Computed values

Cu3AsSe4 in P-43m, no. 215; HSE06; calculated band gap 0.00 eV [experimental value: Cu3AsSe4 (I-42m): band gap 0.88 eV (298 K)]